DFT results

Crystal; Space group; Functional; Remark; Result
HfTiNb2Se2Te6; P1; rVV10; -; unit cell volume (12 atoms) 330.1 Å³
tetragonal Ba3Hf2O7; I4/mmm; DFT (r2SCAN); -; unit cell volume (Z = 2) 379.9 Å³
tetragonal Fe2Ni; I4/mmm; DFT (PBEsol); -; "unit cell volume 65.12 Å³; number of atoms in the cell 6; volume per atom 10.85 Å³"
D022-TiGa3; I4/mmm; CHGNet 0.3.0 (machine-learned potential); -; unit cell volume (8 atoms) 128.0 Å³
tetragonal cesium lithium chromate; I-4; DFT (r2SCAN); -; "unit cell volume 258.3 Å³; number of formula units Z 2; volume per atom 18.45 Å³"
rhombohedral Sc4GaN5; R3m; DFT (PBEsol); -; "unit cell volume (hexagonal axes) 410.4 Å³; number of formula units Z 3"
CuAu-ordered Ga2PAs; -; DFT (LDA); -; "unit cell volume 84.64 Å³; number of formula units Z 1"
monoclinic Na2CaNb3N6; C2/m; DFT (PBEsol); -; "unit cell volume 280.1 Å³; number of atoms in the cell 24"
B2 CaCd; Pm-3m; r²SCAN+rVV10; -; "unit cell volume 54.58 Å³; number of atoms in the cell 2; volume per atom 27.29 Å³"
orthorhombic La4NiN; Cmc21; DFT (r2SCAN); -; "unit cell volume 646.8 Å³; number of atoms in the cell 24; volume per atom 26.95 Å³"
rhombohedral Hg7S2Te5; R3m; DFT (PBEsol); -; "unit cell volume (hexagonal axes) 1340 Å³; number of atoms in the cell 42; volume per atom 31.91 Å³"
Fe2ZnSn4; R-3m; PET-OMat-S (machine-learned potential); not the ground state; "unit cell volume (hexagonal axes) 431.6 Å³; number of atoms in the cell 21"
hexagonal MgSc2C2; P-6m2; DFT (r2SCAN); -; "unit cell volume 78.35 Å³; number of formula units Z 1"
jeppeite (K2Ti6O13); C2/m; revPBE; -; "unit cell volume 560.7 Å³; number of formula units Z 2"
orthorhombic MgPt5; Cmmm; MACE-MPA-0 (machine-learned potential); -; "unit cell volume 185.6 Å³; number of formula units Z 2"
NbSnO4; Cmmm; SevenNet-0 (machine-learned potential); -; "unit cell volume 149.6 Å³; number of atoms in the cell 12; volume per atom 12.47 Å³"